DFT results

Q: What does r2SCAN+rVV10 give for monoclinic Al2SeS2 in C2/m, monoclinic (at 300 K)?
A: The median free path (heat carriers) is 13 nm, the median speed (heat carriers) is 2.6 km/s and the median lifetime (heat carriers) is 4.3 ps.

Q: What does r²SCAN give for Bi3Ga5O12 in Ia-3d (at 300 K)?
A: The median free path (heat carriers) is 18 nm, the median speed (heat carriers) is 2.7 km/s and the median lifetime (heat carriers) is 6.9 ps.

Q: What does r²SCAN give for monoclinic NaErO2 in C2/c, monoclinic (at 600 K)?
A: The median free path (heat carriers) is 20 nm, the median speed (heat carriers) is 3.0 km/s and the median lifetime (heat carriers) is 6.7 ps.

Task: estimate the r²SCAN result for MgSnP2 in I-42d (at 300 K).
Answer: median free path (heat carriers) 260 nm, median speed (heat carriers) 2.6 km/s and median lifetime (heat carriers) 88 ps

Task: estimate the r²SCAN result for tetragonal ZnAs2O4 in P4_2/mbc, tetragonal (at 300 K).
Answer: median free path (heat carriers) 18 nm, median speed (heat carriers) 2.4 km/s and median lifetime (heat carriers) 6.8 ps

Q: What does r²SCAN give for orthorhombic ScGe2 in Cmcm, orthorhombic (at 600 K)?
A: The median free path (heat carriers) is 15 nm, the median speed (heat carriers) is 2.8 km/s and the median lifetime (heat carriers) is 5.2 ps.

Task: estimate the r²SCAN result for tetragonal MgHgSi2P4 in I-4, tetragonal (at 300 K).
Answer: median free path (heat carriers) 170 nm, median speed (heat carriers) 2.5 km/s and median lifetime (heat carriers) 82 ps

Task: estimate the r²SCAN result for triclinic CuWO4 in P-1 (at 600 K).
Answer: median free path (heat carriers) 16 nm, median speed (heat carriers) 2.6 km/s and median lifetime (heat carriers) 5.1 ps

Task: estimate the r²SCAN result for monoclinic SnIrS in P2_1/c, monoclinic (at 600 K).
Answer: median free path (heat carriers) 41 nm, median speed (heat carriers) 2.3 km/s and median lifetime (heat carriers) 16 ps

Task: estimate the r²SCAN result for delafossite YbAgO2 (at 300 K).
Answer: median free path (heat carriers) 68 nm, median speed (heat carriers) 2.5 km/s and median lifetime (heat carriers) 22 ps

Q: What does r²SCAN give for orthorhombic Y5Ge4 in Cmce, orthorhombic (at 600 K)?
A: The median free path (heat carriers) is 6.6 nm, the median speed (heat carriers) is 2.6 km/s and the median lifetime (heat carriers) is 2.7 ps.

Task: estimate the r²SCAN result for cubic PtIn6Ga2O8 in Fm-3m, cubic (at 300 K).
Answer: median free path (heat carriers) 140 nm, median speed (heat carriers) 3.0 km/s and median lifetime (heat carriers) 37 ps

Task: estimate the r2SCAN+rVV10 result for tetragonal AlPSe4 in P-42c, tetragonal (at 300 K).
Answer: median free path (heat carriers) 9.0 nm, median speed (heat carriers) 2.2 km/s and median lifetime (heat carriers) 3.6 ps

Q: What does r²SCAN give for cubic Ti8ON7 in Fm-3m, cubic (at 600 K)?
A: The median free path (heat carriers) is 94 nm, the median speed (heat carriers) is 5.3 km/s and the median lifetime (heat carriers) is 14 ps.

Task: estimate the r2SCAN+U result for triclinic Co3Cr4(PO4)6 in P-1, triclinic (at 300 K).
Answer: median free path (heat carriers) 57 nm, median speed (heat carriers) 3.9 km/s and median lifetime (heat carriers) 12 ps

Task: estimate the r²SCAN result for rhombohedral Mn2GaCr3S8 in R-3m, rhombohedral (at 600 K).
Answer: median free path (heat carriers) 61 nm, median speed (heat carriers) 3.2 km/s and median lifetime (heat carriers) 16 ps

Task: estimate the r2SCAN+U result for cubic MnSc2O4 in Fd-3m, cubic (at 300 K).
Answer: median free path (heat carriers) 100 nm, median speed (heat carriers) 3.8 km/s and median lifetime (heat carriers) 25 ps

Q: What does r²SCAN give for CuGa3P2Se2 in P-4m2 (at 300 K)?
A: The median free path (heat carriers) is 170 nm, the median speed (heat carriers) is 2.5 km/s and the median lifetime (heat carriers) is 49 ps.

Task: estimate the r2SCAN+rVV10 result for trigonal WMoS4 in P-3m1, trigonal (at 600 K).
Answer: median free path (heat carriers) 140 nm, median speed (heat carriers) 3.1 km/s and median lifetime (heat carriers) 30 ps

Task: estimate the r2SCAN+U result for orthorhombic Sr2CoInO5 in Cmc2_1, orthorhombic (at 300 K).
Answer: median free path (heat carriers) 14 nm, median speed (heat carriers) 2.5 km/s and median lifetime (heat carriers) 5.4 ps

Task: estimate the r2SCAN+U result for layered LiCrO2 (at 600 K).
Answer: median free path (heat carriers) 6.0 nm, median speed (heat carriers) 4.7 km/s and median lifetime (heat carriers) 1.2 ps

Q: What does r2SCAN+U give for MgMn2SnO6 in R3 (at 600 K)?
A: The median free path (heat carriers) is 23 nm, the median speed (heat carriers) is 3.7 km/s and the median lifetime (heat carriers) is 5.2 ps.

Q: What does r²SCAN give for monoclinic Na2Cu2ZrS4 in C2/m, monoclinic (at 300 K)?
A: The median free path (heat carriers) is 12 nm, the median speed (heat carriers) is 2.8 km/s and the median lifetime (heat carriers) is 4.3 ps.

Q: What does r2SCAN+rVV10 give for orthorhombic CsYZnSe3 in Cmcm, orthorhombic (at 300 K)?
A: The median free path (heat carriers) is 13 nm, the median speed (heat carriers) is 1.5 km/s and the median lifetime (heat carriers) is 8.8 ps.

Q: What does r²SCAN give for Sr2Pd3O8 in C2/m (at 600 K)?
A: The median free path (heat carriers) is 31 nm, the median speed (heat carriers) is 2.8 km/s and the median lifetime (heat carriers) is 9.1 ps.

Task: estimate the r2SCAN+rVV10 result for tetragonal Ba4SbAsO in I4mm, tetragonal (at 300 K).
Answer: median free path (heat carriers) 13 nm, median speed (heat carriers) 1.8 km/s and median lifetime (heat carriers) 6.7 ps

Task: estimate the r²SCAN result for orthorhombic MnScInS4 in Imma, orthorhombic (at 600 K).
Answer: median free path (heat carriers) 53 nm, median speed (heat carriers) 2.8 km/s and median lifetime (heat carriers) 15 ps

Q: What does r²SCAN give for rhombohedral Lu3ScO6 in R-3, rhombohedral (at 600 K)?
A: The median free path (heat carriers) is 59 nm, the median speed (heat carriers) is 2.9 km/s and the median lifetime (heat carriers) is 19 ps.

Q: What does r²SCAN give for orthorhombic Pd2In in Pnma, orthorhombic (at 300 K)?
A: The median free path (heat carriers) is 6.4 nm, the median speed (heat carriers) is 1.7 km/s and the median lifetime (heat carriers) is 3.2 ps.

Q: What does r2SCAN+U give for orthorhombic Ni2PdO4 in Cmmm, orthorhombic (at 600 K)?
A: The median free path (heat carriers) is 18 nm, the median speed (heat carriers) is 3.3 km/s and the median lifetime (heat carriers) is 4.7 ps.

Q: What does r²SCAN give for Ra2ScO3F in I4mm (at 300 K)?
A: The median free path (heat carriers) is 43 nm, the median speed (heat carriers) is 2.1 km/s and the median lifetime (heat carriers) is 17 ps.

Q: What does r²SCAN give for hexagonal VSe in P6_3/mmc, hexagonal (at 300 K)?
A: The median free path (heat carriers) is 24 nm, the median speed (heat carriers) is 2.6 km/s and the median lifetime (heat carriers) is 8.5 ps.